Simulation summary

| Compound | Space group | Functional | Result |
|---|---|---|---|
| Ta5O12 | C2 | DFT (PBE) | unit cell volume (Z = 2) 579.0 Å³ |
| Sn4Pb | P-3m1 | DFT (r2SCAN) | unit cell volume 140.7 Å³; number of atoms in the cell 5 |
| Br₂ClCs | R3m, #160 | r2SCAN+rVV10 | unit cell volume (hexagonal axes) 407.6 Å³; number of formula units Z 3 |
| AlSeF | C2/m | HSE06+D3(BJ) | unit cell volume (Z = 4) 219.8 Å³; volume per atom 18.32 Å³ |